First-principles data

With r²SCAN, we obtain for orthorhombic Mg5NiPd6 [#71] a field gradient Vzz (Ni) of 2.75 ×10²¹ V/m², a field gradient's asymmetry (Ni) of 0.00, a quadrupole coupling size (Ni) of 10.8 MHz and a highest NQR line (Ni) of 5.38 MHz.
With r²SCAN+U+rVV10, we obtain for monoclinic Tl3VBr7 [#5] a field gradient Vzz (V) of -7.89 ×10²¹ V/m², a field gradient's asymmetry (V) of 0.03, a quadrupole coupling size (V) of 9.92 MHz and a highest NQR line (V) of 2.13 MHz.